DFT results

RuYGe$_{2}$ in P2$_{1}$/m; r2SCAN; energy above hull: 55 meV/atom; cohesive energy: 5.22 eV/atom; states at Fermi level: 0.32 per eV per atom; unenhanced Sommerfeld coefficient: 3.04 mJ/(mol K²); density: 7.22 g/cm³
alpha-ZrSb$_{2}$; r2SCAN; energy above hull: 0.0 meV/atom; cohesive energy: 4.23 eV/atom; states at Fermi level: 0.17 per eV per atom; unenhanced Sommerfeld coefficient: 1.20 mJ/(mol K²); density: 7.48 g/cm³; formation energy with spin-orbit coupling: -0.637 eV/atom
Y2Ni3CuAs4 in P-4m2; r2SCAN; energy above hull: 80 meV/atom; cohesive energy: 4.55 eV/atom; states at Fermi level: 0.34 per eV per atom; unenhanced Sommerfeld coefficient: 8.0 mJ/(mol K²); density: 7.37 g/cm³
Bi$_{2}$Ca$_{6}$ON in Fm$\bar{3}$m; r2SCAN; energy above hull: 47 meV/atom; cohesive energy: 3.96 eV/atom; states at Fermi level: 0.23 per eV per atom; unenhanced Sommerfeld coefficient: 5.5 mJ/(mol K²); density: 4.98 g/cm³; formation energy with spin-orbit coupling: -1.469 eV/atom
PuPa$_{3}$O$_{8}$ in Pm$\bar{3}$m; r2SCAN; energy above hull: 0.0 meV/atom; cohesive energy: 7.63 eV/atom; states at Fermi level: 0.48 per eV per atom; unenhanced Sommerfeld coefficient: 13.7 mJ/(mol K²); density: 10.93 g/cm³; formation energy with spin-orbit coupling: -3.884 eV/atom
Zn$_{4}$La$_{2}$Ge$_{3}$Si in P$\bar{4}$m2; r2SCAN; energy above hull: 45 meV/atom; cohesive energy: 3.49 eV/atom; states at Fermi level: 0.24 per eV per atom; unenhanced Sommerfeld coefficient: 5.6 mJ/(mol K²); density: 6.65 g/cm³
NbHfSr$_{2}$O$_{6}$ in Fm$\bar{3}$m; r2SCAN; energy above hull: 57 meV/atom; cohesive energy: 6.66 eV/atom; states at Fermi level: 0.23 per eV per atom; unenhanced Sommerfeld coefficient: 5.5 mJ/(mol K²); density: 6.65 g/cm³; formation energy with spin-orbit coupling: -3.316 eV/atom
HfRh4Zn2Ga in P4/mmm; r2SCAN; energy above hull: 0.0 meV/atom; cohesive energy: 5.05 eV/atom; states at Fermi level: 0.20 per eV per atom; unenhanced Sommerfeld coefficient: 3.76 mJ/(mol K²); density: 11.56 g/cm³; formation energy with spin-orbit coupling: -0.810 eV/atom
Au$_{2}$IrBa$_{8}$ in C2/m; r2SCAN; energy above hull: 18 meV/atom; cohesive energy: 3.14 eV/atom; states at Fermi level: 0.63 per eV per atom; unenhanced Sommerfeld coefficient: 16.3 mJ/(mol K²); density: 5.08 g/cm³; formation energy with spin-orbit coupling: -0.370 eV/atom
Mg2VGa3 in Cmcm; r2SCAN; energy above hull: 9 meV/atom; cohesive energy: 2.99 eV/atom; states at Fermi level: 0.38 per eV per atom; unenhanced Sommerfeld coefficient: 5.40 mJ/(mol K²); density: 4.91 g/cm³
Ga$_{5}$Co$_{3}$Mg$_{2}$ in C2/c; r2SCAN; energy above hull: 111 meV/atom; cohesive energy: 3.28 eV/atom; states at Fermi level: 0.37 per eV per atom; unenhanced Sommerfeld coefficient: 8.8 mJ/(mol K²); density: 6.57 g/cm³
Tl$_{5}$Y$_{3}$ in Cmcm; r2SCAN; energy above hull: 0.0 meV/atom; cohesive energy: 3.26 eV/atom; states at Fermi level: 0.49 per eV per atom; unenhanced Sommerfeld coefficient: 9.28 mJ/(mol K²); density: 10.03 g/cm³; formation energy with spin-orbit coupling: -0.474 eV/atom